SrMgO2 (Cmcm, no. 63); LDA+U; m_e* 0.35 mₑ
MgRh2Ga (Fm-3m, no. 225); r2SCAN; 4d orbital population per Rh atom (occupied states) 8.6; normalized first moment of the occupied Rh 4d projected density of states about E_F -2.24 eV; 4s orbital population per Ga atom (occupied states) 1.2; normalized first moment of the occupied Ga 4s projected density of states about E_F -7.13 eV; 4p orbital population per Ga atom (occupied states) 2.4; normalized first moment of the occupied Ga 4p projected density of states about E_F -3.53 eV
chalcopyrite-ordered GaSb0.5As0.5; r2SCAN; formation energy per atom -0.3 eV atom⁻¹
hexagonal yttrium trihydroxide; r2SCAN shifted to the HSE06 gap; ordinary index n_o at 589 nm (E ⊥ c) 1.74; n (E ∥ c, λ = 589 nm) 1.76
LiAgHfCl6 (P-31c, no. 163); r2SCAN; conduction-band density-of-states effective mass 2.1 mₑ; effective density of states in the conduction band at room temperature 7.4e+19 cm⁻³; energy separation to the next conduction band 0.19 eV; hole mass 1.9 mₑ; DOS effective mass m*_DOS (holes) 4.5 mₑ; effective density of states in the valence band at room temperature 2.4e+20 cm⁻³
Sc3Zr2Mo4C9 (R-3m, no. 166); r2SCAN; ρ 6.56 g cm⁻³; decomposition energy ΔE_d (compound minus competing phases) 10 meV/atom; E_coh 6.90 eV atom⁻¹; DOS at E_F 0.42 per eV per atom
Sr2Cr2OS2F2 (I4/mmm), at 12 GPa; HSE06; largest local spin magnetic moment μ_spin 3.192 μB
LaYZn2Ga2 (P-3m1, no. 164); r2SCAN; unscreened free-carrier plasma energy ħω_p 3.50 eV; smallest principal value of unscreened ħω_p 2.38 eV; lowest-energy plasmon 13.12 eV; quasi-static Q_LSPR (−ε_1/ε_2) at 633 nm 0.05; solar-weighted absorptance of an optically thick sample 46 %; luminous transmittance of a 10 nm thick film 32 %
CoFe3V2(PO4)6 (P1, no. 1); r2SCAN+U; net magnetic moment μ 0.0 μB/atom
RaZnO2 (P3_121, no. 152); TASK; calculated min. direct gap minus E_g (TASK mGGA) 0.04 eV
Sr3Al4O9 (P-1, no. 2), evaluated at temperature T = 300 K; r2SCAN; a-axis κ_ph within one 100 nm crystallite 2.0 W m⁻¹ K⁻¹; lattice thermal conductivity κ_L of an individual 100 nm crystallite along the b axis 2.4 W m⁻¹ K⁻¹; c-axis lattice thermal conductivity of a single 100 nm grain 2.4 W m⁻¹ K⁻¹
Hf3FePt12 (P4/mmm, no. 123); r2SCAN; magnitude of the spin contribution to the iron magnetic moment in the presence of SOC 3.67 μB
BaIn6Sn2 (P4/mmm); r2SCAN; V_zz at the Ba nucleus 5.63 ×10²¹ V/m²; EFG asymmetry parameter η at the Ba site 0.00; size of the Ba NMR quadrupolar coupling C_Q 32.1 MHz; highest ν_NQR(Ba) 16.1 MHz; V_zz at the Sn nucleus 11.7 ×10²¹ V/m²; EFG asymmetry parameter η at the Sn site 0.00
orthorhombic CaTiO3 (Pnma), Ta substituting for Ti, 25% Ta; PBEsol+U (remark: doubtful); total spin moment per cell 0.314 μB; largest local spin magnetic moment μ_spin 0.091 μB
La5Mg4Ag (P4/mmm, no. 123); r2SCAN; G 20.0 GPa; elastic modulus 50.9 GPa; ν 0.27; ρ 4.87 g cm⁻³; bulk modulus (K) 37.4 GPa; universal anisotropic index 2.0
C6H16I4N2Pb (P2_1/c, no. 14); r2SCAN+rVV10; m_e* 0.46 mₑ
Cu2AuPSe4 (I-42m); r2SCAN; closest P–Se contact distance 2.28 Å; closest Cu–Se contact distance 2.40 Å; closest Au–Se contact distance 2.61 Å
Ti6IrGa (Pm-3, no. 200); r2SCAN; V_zz at the Ti nucleus -4.59 ×10²¹ V/m²; EFG asymmetry parameter η at the Ti site 0.96; size of the Ti NMR quadrupolar coupling C_Q 27.4 MHz; highest ν_NQR(Ti) 5.29 MHz; V_zz at the Ir nucleus 0.00 ×10²¹ V/m²; V_zz at the Ga nucleus 0.00 ×10²¹ V/m²
Zr2Ir2FeCo (C2/m, no. 12); mBEEF; net magnetic moment μ 0.7 μB/atom
NiGe(BO3)2 (R-3, no. 148), evaluated at temperature T = 600 K; r2SCAN+U; lattice component of thermal conductivity (κ_l) 10 W m⁻¹ K⁻¹; isotopically pure lattice thermal conductivity 10 W m⁻¹ K⁻¹; lattice contribution to the thermal conductivity with 100 nm grains 7.5 W m⁻¹ K⁻¹; lattice thermal diffusivity α_L 2.5 mm²/s; volumetric specific heat at constant volume 4.03 MJ/(m³ K); mode-heat-capacity-weighted average anharmonic linewidth as a percentage of frequency 1.9
Y4AuGaO (Cmcm, no. 63); r2SCAN; bulk resistivity times mean free path along the axis where the product is largest 220 ×10⁻¹⁶ Ω m²
CsBeCrSe3 (Cmcm, no. 63); r2SCAN+rVV10; cesium phonon band centre 63 cm-1; beryllium phonon band centre 432 cm-1; chromium phonon band centre 211 cm-1; selenium phonon band centre 146 cm-1
Sc6BiAs2S3 (C2/m, no. 12); r2SCAN; 3d orbital population per Sc atom (occupied states) 1.9; normalized first moment of the occupied Sc 3d projected density of states about E_F -3.18 eV; 6s orbital population per Bi atom (occupied states) 1.6; normalized first moment of the occupied Bi 6s projected density of states about E_F -11.50 eV; 6p orbital population per Bi atom (occupied states) 3.9; normalized first moment of the occupied Bi 6p projected density of states about E_F -2.80 eV
Y6Si2SbTe3 (C2/m); r2SCAN+rVV10; average QTAIM charge of Y 1.72 e; average QTAIM charge of Si -2.16 e; average QTAIM charge of Sb -1.79 e; average QTAIM charge of Te -1.41 e
Fr2UBr6 (Fm-3m); r2SCAN+U shifted to the HSE06 gap; direct optical absorption onset E_onset at 10 μm⁻¹ 5.22 eV; 589 nm absorption coefficient due to k-conserving transitions 0.00 per μm; theoretical maximum power conversion efficiency of a 0.5 μm thick solar cell from direct absorption 0.8 %
K2Cd2O3 (P2_1/c, no. 14); r2SCAN + spin-orbit coupling (remark: The undoped crystal's own electrons and holes change the coefficient by 10 μV/K or more up to 10¹⁸ per cm³ at 900 K, and the second set's often at heavier doping and lower temperature too. Those values hang on the gap, and on giving electrons and holes the same relaxation time. r2SCAN usually makes a gap too narrow. HSE06 gives these bands a gap of 1.93 eV); intrinsic Seebeck coefficient along the direction of highest electrical conductivity at 600 K -734 μV/K; intrinsic Seebeck coefficient along the direction of highest electrical conductivity at 900 K -535 μV/K; intrinsic thermopower along the second most conductive direction at 600 K -702 μV/K; intrinsic thermopower along the second most conductive direction at 900 K -517 μV/K; Seebeck coeff. (intrinsic, 3rd most conductive direction, 600 K) -810 μV/K; Seebeck coeff. (intrinsic, 3rd most conductive direction, 900 K) -559 μV/K
AcBr2F (R3m); r2SCAN+rVV10; V_zz at the Ac nucleus 32.9 ×10²¹ V/m²; EFG asymmetry parameter η at the Ac site 0.00; V_zz at the F nucleus -4.04 ×10²¹ V/m²; EFG asymmetry parameter η at the F site 0.00
Ca2AgGa6Sn (P-4m2, no. 115); r2SCAN; plasma energy 4.65 eV; root-mean-square Fermi velocity 9.03 ×10⁵ m/s; bulk resistivity × electron mean free path 21.5 ×10⁻¹⁶ Ω m²; minimum plasma energy ħω_p 2.00 eV; maximum plasma frequency 5.52 eV; electrical resistivity times electron mean free path (ρ·λ) for transport along the best axis 15.6 ×10⁻¹⁶ Ω m²
BaNbTeO6 (P-31c, no. 163); r2SCAN; calculated VBM–CBM gap 0.0 eV
LuCuO2 (R-3m, no. 166), uniaxial [1-100] strain of -0.8%; HSE06; calculated direct band gap 4.133 eV; E_strain 0.620 meV/atom; uniaxial stress (tension positive) -1.310 GPa
LaPtGa (Pnma, no. 62); r2SCAN; elastic tensor component C44 40.0 GPa; elastic tensor component C55 19.5 GPa; elastic tensor component C66 24.9 GPa
amorphous Si56C44 at 2.342 g/cm³; r2SCAN+rVV10 (remark: a learned potential made the glass; this method failed its lab check; its conductivities tend to be low); Allen-Feldman thermal conductivity at 600 K 1.06 W m⁻¹ K⁻¹